First-principles data

Ta2Te3 (C2/m) | rev-vdW-DF2 | IP of the freestanding monolayer 4.81 eV | isolated-layer net areal moment density m/A 0 μB per nm² | calculated band gap increase from bulk to freestanding monolayer 0.00 eV | vacuum potential step across an isolated monolayer 0.00 eV
HoHBr₂ (No. 194) | rev-vdW-DF2 (remark: 4f levels left out) | IP of the freestanding monolayer 6.91 eV | calculated offset of the lowest direct gap above the band gap Eg in a free-standing single layer 0.11 eV | calculated band gap increase from bulk to freestanding monolayer 0.41 eV | vacuum potential step across an isolated monolayer 0.00 eV